Computed values

1. barium palladium oxide BaPdO3 (P63mc): HSE06 volume of the conventional unit cell (Z = 2) 151.2 Å³
2. Ag-Pd compound AgPd7 (C2/m): EAM (force field) volume of the conventional unit cell 239.9 Å³, number of formula units Z 2
3. AuIn31P31I (R3m): r2SCAN+rVV10 volume of the conventional unit cell (hexagonal axes) 4938 Å³, number of formula units Z 3, volume per atom 25.72 Å³
4. Nb3WCN2 (Imm2): PET-MAD-S 1.6 (machine-learned potential) volume of the conventional unit cell (14 atoms) 166.2 Å³
5. tin platinum telluride SnPtTe4 (P2/m): LDA volume of the conventional unit cell (Z = 1) 161.5 Å³, volume per atom 26.91 Å³
6. sodium iron oxide NaFeO2 (C2/m): PBEsol volume of the conventional unit cell 83.04 Å³, number of atoms in the cell 8, volume per atom 10.38 Å³
7. Cs2SeI2Br4 (I4/mmm): r2SCAN+rVV10 volume of the conventional unit cell (Z = 2) 658.6 Å³
8. palladium platinum germanide Pd5PtGe3 (Amm2): PET-OMat-S (machine-learned potential) volume of the conventional unit cell (Z = 2) 280.0 Å³
9. Ni-Au-Sn compound NiAuSn3 (P21/c): r2SCAN volume of the conventional unit cell 414.9 Å³, number of atoms in the cell 20
10. zirconium germanide Zr5Ge3 (P63/mcm): PBEsol volume of the conventional unit cell 308.8 Å³, number of atoms in the cell 16
11. ordered BeSe0.75S0.25 (Amm2): r2SCAN+D3(BJ) volume of the conventional unit cell 271.2 Å³, number of atoms in the cell 16
12. perovskite InBiO3 (Pna21): r2SCAN volume of the conventional unit cell 283.0 Å³, number of atoms in the cell 20, volume per atom 14.15 Å³
13. YPd4Cu2Cd (R-3m): r2SCAN volume of the conventional unit cell (hexagonal axes, Z = 3) 385.4 Å³
14. Be3MgSeTe3 (R3m): PBEsol volume of the conventional unit cell (hexagonal axes, 24 atoms) 555.2 Å³
15. YAsSe (Cmce): r2SCAN volume of the conventional unit cell (24 atoms) 538.8 Å³, volume per atom 22.45 Å³
16. InAlPBi (Cm): r2SCAN+rVV10 volume of the conventional unit cell 227.3 Å³, number of atoms in the cell 8
17. Sr10Ge6F (I-42m): r2SCAN volume of the conventional unit cell (Z = 2) 1038 Å³
18. vanadium tungsten nitride VWN2 (P-3m1): SCAN volume of the conventional unit cell (4 atoms) 37.15 Å³
19. C6H18Si2Se (C2/c): r2SCAN+D3(BJ) volume of the conventional unit cell (108 atoms) 1095 Å³, volume per atom 10.14 Å³
20. cadmium oxide CdO (Fm-3m): SevenNet-l3i5 (machine-learned potential) volume of the conventional unit cell 109.7 Å³, number of formula units Z 4
21. lanthanum lutetium sulfide LaLuS3 (P3m1): PBE volume of the conventional unit cell (5 atoms) 122.5 Å³
22. CoRhAu (P4/nmm): MACE-MPA-0 (machine-learned potential) volume of the conventional unit cell (Z = 2) 88.06 Å³
23. lithium titanium nitride Li2TiN2 (P-3m1): r2SCAN volume of the conventional unit cell 43.70 Å³, number of atoms in the cell 5
24. lithium cobalt aluminum oxide Li2CoAlO4 (R-3m): r2SCAN volume of the conventional unit cell (hexagonal axes) 191.3 Å³, number of atoms in the cell 24